Calculated properties

BaMg₃GeN₄ in P-1
functional: an estimate of Ce³⁺'s light (r2SCAN+U ΔSCF and a learned potential's force constants, scaled to measurement)
estimated Ce³⁺ 5d–4f photoluminescence (PL) energy: 2.24 eV

ordered CsBa₀.₅Sr₀.₅H₃ in P2₁/c
functional: an estimate of Ce³⁺'s light (r2SCAN+U ΔSCF and a learned potential's force constants, scaled to measurement)
estimated Ce³⁺ 5d–4f photoluminescence (PL) energy: 2.01 eV

Sr₂Si₅N₈ in Cc
functional: an estimate of Ce³⁺'s light (r2SCAN+U ΔSCF and a learned potential's force constants, scaled to measurement)
estimated Ce³⁺ 5d–4f photoluminescence (PL) energy: 2.65 eV

Ba₂LuZrHO₅ in I4mm
functional: an estimate of Ce³⁺'s light (r2SCAN+U ΔSCF and a learned potential's force constants, scaled to measurement)
estimated Ce³⁺ 5d–4f photoluminescence (PL) energy: 1.83 eV